First-principles data

At the r2SCAN+rVV10 level, TaAg3Te2Se2 (space group Cmm2, orthorhombic) shows a bulk elastic modulus of 24 GPa.